First-principles data

## ZrTaGe₂Sb₂ (P4mm)
r2SCAN results
magnitude of the Ta quadrupole coupling constant: 1345 MHz
position of the highest-frequency peak in the tantalum NQR spectrum: 288 MHz
principal component of the electric field gradient at the germanium site: -15.3 ×10²¹ V/m²
EFG asymmetry parameter η at the Ge site: 0.03
magnitude of the Ge quadrupole coupling constant: 72.4 MHz
position of the highest-frequency peak in the germanium NQR spectrum: 12.1 MHz

## Ti4O7 (P1)
r2SCAN+U results
conduction-band effective mass at 9° to the b direction: 4.7 m_0
conduction-band effective mass 23° off the bc-plane normal: 15 m_0
electron effective mass along a direction 15° from the reciprocal axis c*: 26 m_0

## Ag₃O (P3̄1m), p-type conduction
r2SCAN + spin-orbit coupling results
remark: The undoped crystal's own electrons and holes change the coefficient by 10 μV/K or more up to 10²¹ per cm³ at 300 K, up to 10²¹ at 600 K and up to 10²¹ at 900 K, and the second set's often at heavier doping and lower temperature too. Those values, of which some even have their sign reversed, hang on the overlap, and on giving electrons and holes the same relaxation time. r2SCAN can close a real gap. HSE06 gives these bands no gap
largest ratio of power factor to scattering time at 300 K: 0.014 ×10¹⁰ W/(m K² s)
largest ratio of power factor to scattering time at 600 K: 0.22 ×10¹⁰ W/(m K² s)
largest ratio of power factor to scattering time at 900 K: 0.24 ×10¹⁰ W/(m K² s)

## ScAuSb2 (Cm)
r2SCAN results
real part of the relative permittivity at 633 nm: -8.7
imaginary part of the dielectric constant at a wavelength of 633 nm: 22

## YPt₆Ga (P4/mmm), Zn dopant on a Ga site, sublattice concentration 1/4
PBEsol results
DOS near E_F (about ±0.4 eV): 0.607 states/eV per atom

## Sr₅Ge₂Te₂ (Cmce), neutral Te vacancy
r2SCAN+rVV10 results
vacancy-induced change in total magnetic moment: 0.00 μB

## NaGaGe (P6₃/mmc)
r2SCAN results
cell volume per atom: 23 Å3/atom

## AgPd(IO₃)₃ (P1̄)
HSE06 results
remark: it relaxed far from the starting structure
lattice parameter along the a axis: 7.581 Å
b-axis lattice constant: 8.373 Å
lattice parameter c: 8.429 Å
interaxial angle alpha: 63.76 deg
angle β between lattice vectors a and c: 78.23 deg
angle between the a and b axes: 83.70 deg